Mg1 Se2 Zn1 (P-4m2, #115) | r2SCAN meta-GGA | cell volume V 97.69 Å³ | number of formula units Z 1
Cs1 In1 Te2 (I-4m2, #119) | r2SCAN+rVV10 | cell volume (8 atoms) 316.0 Å³
Ti1 Zn2 (P-62m, #189) | SCAN+rVV10 | unit cell volume (9 atoms) 130.1 Å³ | volume per atom 14.46 Å³
Ho4Ge3Si (Pmm2) | r2SCAN meta-GGA | cell volume V (8 atoms) 175.3 Å³
Ca2LaGeN (P4/mmm) | SevenNet-0 (machine-learned potential) | unit cell volume 116.4 Å³ | number of atoms in the cell 5
Al1 As2 B1 (P-6m2, #187) | PBE+D3(BJ) | conventional cell volume (Z = 1) 85.24 Å³
Li4CrN3 (Cmce) | r2SCAN meta-GGA | volume of the conventional unit cell (Z = 8) 599.0 Å³
B1 lead sulfide | DFT (PBEsol) | cell volume V 204.7 Å³ | number of formula units Z 4 | volume per atom 25.59 Å³